Simulation summary

* CaMn2NP, (100) film, about 7 Å thick (on the ordered crystal's own axes), with Ni for the outermost Mn: DFT-PBEsol mean distance to the closest neighbouring atom 1.992 Å, z$_{max}$ − z$_{min}$ of the atomic positions 5.475 Å, first-neighbor distance from a substitutional site to the film's host atoms 1.716 Å
* (100) NiPdP surface in P4/nmm, 7.1 Å film: DFT (r2SCAN) mean distance to the closest neighbouring atom 2.260 Å, extent of the slab's atomic coordinates along the surface normal 5.555 Å, minimum distance between any two atoms 2.186 Å
* (001) CsTeSe$_3$ surface in P2$_1$/c, 13.1 Å film: hybrid DFT (HSE06) mean distance to the closest neighbouring atom 2.643 Å, extent of the slab's atomic coordinates along the surface normal 12.06 Å, minimum distance between any two atoms 2.349 Å
* CuGeF4 in C2/c, on the lattice of MnGeF4: DFT-PBEsol mean distance to the closest neighbouring atom 1.935 Å, average distance from the Cu site to its 6 nearest neighbors 2.092 Å